Calculated properties

DFT-r2SCAN run on Hf2Nb3Ga4 (P21/c) finished: electric field gradient Vzz at Hf = 8.26 ×10²¹ V/m², η of the EFG at Hf = 0.97, magnitude of e²qQ/h at the Hf site = 673 MHz, position of the highest-frequency peak in the hafnium NQR spectrum = 129 MHz
r²SCAN+rVV10 run on Ba₅OSe₄ (I4, #79) finished: formation energy = -2.4 eV per atom
HISS run on Pt₂VS₅Se (P3m1, #156) finished: magnetic moment per atom = 0.1 μ_B/atom
DFT-r2SCAN run on TiMnAl2 (Cmcm) finished: imaginary part of the interband dielectric function at 0.5 eV = 30, imaginary part of the interband dielectric function at 0.75 eV = 32, imaginary part of the interband dielectric function at 1 eV = 37, imaginary part of the interband dielectric function at 1.25 eV = 32, imaginary part of the interband dielectric function at 1.5 eV = 30, imaginary part of the interband dielectric function at 2 eV = 21